[r2SCAN with HSE06 band edges] chalcopyrite zinc silicon diphosphide [I-42d, No. 122], vacancy on the phosphorus sublattice (V_P): (+1/0) defect level above the top of the valence band = 0.97 eV, (+1/0) defect level below the bottom of the conduction band = 1.02 eV, (0/−1) defect level above the top of the valence band = 1.28 eV, (0/−1) defect level below the bottom of the conduction band = 0.71 eV
[HSE06] perovskite strontium tin oxide [Pnma, No. 62], antisite strontium on the tin sublattice (Sr_Sn) (remark: further charges may be stable): (0/−1) defect level above the top of the valence band = 0.71 eV, (0/−1) defect level below the bottom of the conduction band = 2.82 eV, (−1/−2) defect level above the top of the valence band = 1.14 eV, (−1/−2) defect level below the bottom of the conduction band = 2.40 eV
[r2SCAN with HSE06 band edges] tetragonal strontium titanium trioxide [I4/mcm, No. 140], lanthanum substituting for strontium (La_Sr) (remark: further charges may be stable; By its imaginary polar vibration the perfect crystal would distort at 0 K, and these numbers are for the undistorted form): (+1/0) defect level above the top of the valence band = 3.38 eV, (+1/0) defect level below the bottom of the conduction band = 0.00 eV
[DD-RSH-CAM] ordered Sr0.5Ca0.5CO3 [Pmc21, No. 26], lanthanum substituting for calcium (La_Ca) (remark: further charges may be stable): (+1/−1) defect level above the top of the valence band = 7.23 eV, (+1/−1) defect level below the bottom of the conduction band = 2.22 eV
[r2SCAN with HSE06 band edges] Ga4AsP3 [P-43m], O on P's site: (+1/−1) defect level above the top of the valence band = 1.08 eV, (+1/−1) defect level below the bottom of the conduction band = 0.86 eV
[r2SCAN with HSE06 band edges] ordered ZnSe0.875S0.125 [F-43m, No. 216], nitrogen substituting for selenium (N_Se), 4a position with (x, y, z) = (0, 0, 0): (0/−1) defect level above the top of the valence band = 0.12 eV, (0/−1) defect level below the bottom of the conduction band = 2.35 eV
[r2SCAN with HSE06 band edges] SrGaTaO5 [C2/c], Fe on Ta's site: (−2/−3) defect level above the top of the valence band = 4.87 eV
[r2SCAN+rVV10 with HSE06 band edges] cadmium(II) telluride [P6422, No. 181], iodine substituting for tellurium (I_Te): (+1/0) defect level above the top of the valence band = 0.92 eV, (+1/0) defect level below the bottom of the conduction band = 0.00 eV [expt.: CdTe (F-43m): defect level below the conduction band 14.8 meV, or 0.0148 eV (for I, donor, Te site, Hall effect), defect level below the conduction band 0.014 eV (for I, donor, Te site, photoluminescence)]
[HSE06] BiZn2VO6 [P-1, No. 2], silicon substituting for vanadium (Si_V) (remark: further charges may be stable): (+1/0) defect level above the top of the valence band = 0.30 eV, (+1/0) defect level below the bottom of the conduction band = 3.75 eV, (0/−1) defect level above the top of the valence band = 0.81 eV, (0/−1) defect level below the bottom of the conduction band = 3.23 eV
[r2SCAN+rVV10 with HSE06 band edges] AgIn2AsS2 [I-4m2, No. 119], fluorine substituting for sulfur (F_S): (+1/0) defect level above the top of the valence band = 0.79 eV, (+1/0) defect level below the bottom of the conduction band = 0.01 eV
[r2SCAN with HSE06 band edges] MgZn2Se3 [Cc, No. 9], lithium substituting for magnesium (Li_Mg) (remark: further charges may be stable): (0/−1) defect level above the top of the valence band = 0.50 eV, (0/−1) defect level below the bottom of the conduction band = 2.28 eV
[PBE0] ordered Hf0.5Zr0.5O2 [Pc, No. 7], yttrium–strontium complex (Y_Zr–Sr_Hf), ordered mixed crystal (remark: the host may rearrange around Sr_Hf–Y_Zr(+1); the host may rearrange around Sr_Hf–Y_Zr(0)): (+1/0) defect level above the top of the valence band = 1.05 eV
[HSE06] KNaS [Pnma, No. 62], chlorine substituting for sulfur (Cl_S) (remark: further charges may be stable): (+1/0) defect level above the top of the valence band = 3.54 eV, (+1/0) defect level below the bottom of the conduction band = 0.07 eV
[HSE06] rutile SnO2 [P42/mnm], Ga on Sn's site (remark: further charges may be stable): (+1/0) defect level above the top of the valence band = 0.41 eV, (+1/0) defect level below the bottom of the conduction band = 2.43 eV, (0/−1) defect level above the top of the valence band = 0.65 eV, (0/−1) defect level below the bottom of the conduction band = 2.19 eV
[PBE0] cubic yttrium sesquioxide, oxygen–germanium complex (O_i–Ge_Y): (+2/+1) defect level above the top of the valence band = 1.06 eV
[r2SCAN with HSE06 band edges] La4Zr3O12 [P1, No. 1], chlorine substituting for oxygen (Cl_O), 1a position with (x, y, z) = (0.66, 0.49, 0.18): (+1/0) defect level above the top of the valence band = 4.27 eV, (+1/0) defect level below the bottom of the conduction band = 1.20 eV, (0/−1) defect level above the top of the valence band = 4.73 eV, (0/−1) defect level below the bottom of the conduction band = 0.75 eV
[r2SCAN with HSE06 band edges] Na3As-type trilithium phosphide, germanium substituting for phosphorus (Ge_P): (0/−1) defect level above the top of the valence band = 0.84 eV, (0/−1) defect level below the bottom of the conduction band = 0.46 eV
[DD-RSH-CAM] Ta2Pd3Se8 [Pbam], Er on Pd's site, site 4g at 0.14 0.28 0 (remark: 4f levels left out): (+1/0) defect level above the top of the valence band = 0.78 eV, (+1/0) defect level below the bottom of the conduction band = 0.47 eV
[r2SCAN with HSE06 band edges] AgBS2 [R3c, No. 161], sulfur self-interstitial (S_i) (remark: further charges may be stable): (0/−2) defect level above the top of the valence band = 1.46 eV, (0/−2) defect level below the bottom of the conduction band = 1.57 eV
[r2SCAN+rVV10 with HSE06 band edges] trimagnesium diantimonide [P-3m1, No. 164], lithium interstitial defect (Li_i): (+1/0) defect level above the top of the valence band = 0.62 eV, (+1/0) defect level below the bottom of the conduction band = 0.00 eV
[r2SCAN with HSE06 band edges] wurtzite beryllium telluride, gallium substituting for beryllium (Ga_Be): (+1/0) defect level above the top of the valence band = 1.94 eV, (+1/0) defect level below the bottom of the conduction band = 0.98 eV, (0/−1) defect level above the top of the valence band = 1.94 eV, (0/−1) defect level below the bottom of the conduction band = 0.98 eV
[r2SCAN with HSE06 band edges] pyrite-type ruthenium ditelluride, oxygen substituting for tellurium (O_Te) (remark: further charges may be stable): (+4/+3) defect level above the top of the valence band = 0.14 eV, (+4/+3) defect level below the bottom of the conduction band = 0.60 eV, (+3/+2) defect level above the top of the valence band = 0.26 eV, (+3/+2) defect level below the bottom of the conduction band = 0.48 eV, (+2/0) defect level above the top of the valence band = 0.31 eV, (+2/0) defect level below the bottom of the conduction band = 0.43 eV
[r2SCAN with HSE06 band edges] KBH4 [P42/nmc], Dy on K's site (remark: 4f levels left out): (+2/+1) defect level above the top of the valence band = 4.75 eV, (+2/+1) defect level below the bottom of the conduction band = 2.65 eV, (+1/0) defect level above the top of the valence band = 5.97 eV, (+1/0) defect level below the bottom of the conduction band = 1.43 eV, (0/−1) defect level above the top of the valence band = 7.14 eV, (0/−1) defect level below the bottom of the conduction band = 0.26 eV
[r2SCAN+rVV10 with HSE06 band edges] ordered Cd0.25Zn0.75Te [P-43m, No. 215], vacancy on the zinc sublattice (V_Zn) (remark: further charges may be stable): (−1/−2) defect level above the top of the valence band = 0.59 eV, (−1/−2) defect level below the bottom of the conduction band = 1.45 eV
[HSE06] La3BO3N2 [Pnma], C on O's site, site 4c at 0.4 0.25 0.42: (+2/+1) defect level above the top of the valence band = 0.76 eV, (+2/+1) defect level below the bottom of the conduction band = 1.39 eV, (+1/0) defect level above the top of the valence band = 1.39 eV, (+1/0) defect level below the bottom of the conduction band = 0.76 eV, (0/−1) defect level above the top of the valence band = 1.52 eV, (0/−1) defect level below the bottom of the conduction band = 0.62 eV
[DD-RSH-CAM] IGZO [R3m, No. 160], titanium substituting for zinc (Ti_Zn) (remark: further charges may be stable): (+2/+1) defect level above the top of the valence band = 3.76 eV
[HSE06] h-boron nitride, magnesium–beryllium complex (Mg_B–Be_B) (remark: Be_B–Mg_B(-1) has rearranged away from the named sites; Be_B–Mg_B(-2) has rearranged away from the named sites): (−1/−2) defect level above the top of the valence band = 2.56 eV, (−1/−2) defect level below the bottom of the conduction band = 2.99 eV
[DD-RSH-CAM] CaSnF6 [R-3], interstitial H: (+1/−1) defect level above the top of the valence band = 9.90 eV, (+1/−1) defect level below the bottom of the conduction band = 3.33 eV
[HSE06] Sr3AlAs3 [Cmce, No. 64], antisite arsenic on the aluminum sublattice (As_Al): (+2/+1) defect level above the top of the valence band = 0.45 eV, (+2/+1) defect level below the bottom of the conduction band = 1.14 eV, (+1/0) defect level above the top of the valence band = 0.69 eV, (+1/0) defect level below the bottom of the conduction band = 0.89 eV, (0/−1) defect level above the top of the valence band = 1.26 eV, (0/−1) defect level below the bottom of the conduction band = 0.32 eV
[r2SCAN with HSE06 band edges] KScO2 [R-3m, No. 166], iron substituting for scandium (Fe_Sc): (+2/+1) defect level above the top of the valence band = 1.25 eV, (+2/+1) defect level below the bottom of the conduction band = 4.12 eV, (+1/0) defect level above the top of the valence band = 1.43 eV, (+1/0) defect level below the bottom of the conduction band = 3.93 eV, (0/−1) defect level above the top of the valence band = 3.52 eV, (0/−1) defect level below the bottom of the conduction band = 1.84 eV
[HSE06] ordered InAs0.75P0.25 [P-43m, No. 215], antisite phosphorus on the indium sublattice (P_In): (+2/+1) defect level above the top of the valence band = 0.64 eV, (+2/+1) defect level below the bottom of the conduction band = 0.02 eV, (+1/0) defect level above the top of the valence band = 0.65 eV, (+1/0) defect level below the bottom of the conduction band = 0.00 eV
[HSE06] Cd2ZnSe2S [Cmc21], N on S's site (remark: further charges may be stable): (0/−1) defect level above the top of the valence band = 0.26 eV, (0/−1) defect level below the bottom of the conduction band = 1.77 eV